Simulation summary

CrGaZn2 (No. 123) | r²SCAN | bulk resistivity times mean free path along the axis where the product is largest: 19.8 ×10⁻¹⁶ Ω m²
PdSiZr4 (No. 124) | r²SCAN | bulk resistivity times mean free path along the axis where the product is largest: 30.4 ×10⁻¹⁶ Ω m²